Computed values

Crystal, Space group, Method, Remark, Result
Mn3Fe2SiC, Cmcm, DFT (PBE), other calculations of this phase find no net moment, total spin moment 4.93 μB/formula unit
LiInO2, I41/amd, r2SCANh, -, magnetic moment per formula unit 0.00 μB
Cr2AlC MAX phase, P63/mmc, r2SCAN+D3, in its own antiferromagnetic order, total spin moment 0.00 μB/formula unit
orthorhombic Ti2Rb3Br9, No. 36, r2SCAN+U+rVV10, -, net magnetic moment per f.u. 2.00 μ_B
tetragonal Fe2MgO4, No. 141, DFT (r2SCAN), -, total spin moment 0.00 μB per formula unit
tetragonal ZnFeCo2, No. 123, DFT (PBEsol), other calculations of this phase find no net moment, magnetic moment 4.81 μB per formula unit
cubic MnO2, No. 227, DFT (r2SCAN), not the ground state, magnetic moment 3.0 μB per formula unit
orthorhombic Mn2SiO5, No. 58, r2SCAN+U, -, magnetic moment 0.00 μB per formula unit
FeCo2NiB2, Fmm2, BLYP, another spin order may be lower, total spin moment 4.04 μB/formula unit
Ca5MgTi6O18, P3, DFT (r2SCAN), -, magnetic moment per formula unit 0.00 μB
orthorhombic TiInF4, No. 33, r2SCAN+U, -, net magnetic moment per f.u. 0.00 μ_B
Fe2IrPd3Ni2, Pmmm, optB88-vdW, another spin order may be lower, net magnetic moment 8.79 μB per formula unit